{"formula": "hexagonal Pd2Ge", "xc": "r2SCAN", "axial thermal expansivity (1/a)(da/dT) at 300 K [10⁻⁶/K]": 17.2, "coefficient of linear thermal expansion (CLTE) parallel to b at 300 K [10⁻⁶/K]": 17.2, "c-axis CTE at 300 K [10⁻⁶/K]": 8.6}
{"formula": "Ca2PdGe3", "sg": "P6/mmm, hexagonal", "case": "(20-21) face", "xc": "RPBE", "E_ad of H using RPBE [eV]": -0.24, "E_ad of N using RPBE [eV]": 0.21, "hydrogen adsorption energy minus nitrogen adsorption energy calculated with the RPBE functional [eV]": -0.453}
{"formula": "SrCu2O3", "sg": "Cmmm, orthorhombic", "case": "(111) face, top layer O, then Cu", "xc": "r2SCAN", "E_SS − E_V (filled surface states) [eV]": 0.11, "energy of the lowest unoccupied surface state below the CBM [eV]": 0.30, "mean in-plane tensile surface stress [N/m]": 0.8}
{"formula": "Y3Au2In3", "sg": "P-62m, hexagonal", "xc": "r2SCAN", "reflectance dip wavelength [nm]": 510, "dip reflectivity R_dip [%]": 46}
{"formula": "LaMg2NbN4", "sg": "P3121", "xc": "r2SCAN", "bulk elastic modulus [GPa]": 106}
{"formula": "PbTi–ZrO2 interface", "xc": "r²SCAN with HSE06 band edges", "remark": "a learned potential made the glass; doubtful", "p-type SBH [eV]": 4.022}
{"formula": "SrYAuSe3", "sg": "P21/m", "xc": "HSE06 + SOC", "relaxation-time-normalized electrical conductivity of the undoped crystal at 600 K [×10¹⁸ per Ω m s]": 0.00083, "relaxation-time-normalized electrical conductivity of the undoped crystal at 900 K [×10¹⁸ per Ω m s]": 0.027}
{"formula": "a-Al2O3-SiO2-TiO2-BaO (molar ratio 30.7:45.8:14.4:9.2)", "xc": "r²SCAN+rVV10", "remark": "a learned potential made the glass; this method failed its lab check; its conductivities tend to be low", "thermal conductivity (Allen-Feldman, 100 K) [W/m-K]": 0.434, "thermal conductivity (Allen-Feldman, 150 K) [W/m-K]": 0.627, "thermal conductivity (Allen-Feldman, 200 K) [W/m-K]": 0.765, "thermal conductivity (Allen-Feldman, 250 K) [W/m-K]": 0.866, "thermal conductivity (Allen-Feldman, 400 K) [W/m-K]": 1.04, "thermal conductivity (Allen-Feldman, 500 K) [W/m-K]": 1.10}
{"formula": "syngenite K2Ca(SO4)2·H2O", "xc": "r2SCAN", "vibrational free energy F_vib at T = 50 K [meV per atom]": 111, "vibrational free energy F_vib at T = 100 K [meV per atom]": 109, "vibrational free energy F_vib at T = 200 K [meV per atom]": 98, "vibrational free energy F_vib at T = 298 K [meV per atom]": 80, "vibrational free energy F_vib at T = 600 K [meV per atom]": -3, "vibrational free energy F_vib at T = 1000 K [meV per atom]": -164}
{"formula": "PtAlGe", "sg": "F-43m, cubic", "xc": "HSE06", "mean atomic volume [Å^3/atom]": 17.3}
{"formula": "ZnInGaTe4", "sg": "I-4, tetragonal", "xc": "r²SCAN+rVV10", "ρ_calc [g/cm³]": 5.70, "decomposition energy (negative if stable) [meV per atom]": 3, "cohesive energy per atom [eV atom⁻¹]": 2.94}
{"formula": "B2 CoAl", "sg": "Pm-3m, cubic", "experiment": "Young's modulus 300 GPa", "xc": "AM05", "rigidity modulus μ of the isotropic aggregate [GPa]": 131, "Young's modulus (isotropic average) [GPa]": 320, "Poisson's ratio (polycrystalline average)": 0.226, "elastic tensor component C11 [GPa]": 328, "elastic tensor component C12 [GPa]": 128, "elastic tensor component C13 [GPa]": 128}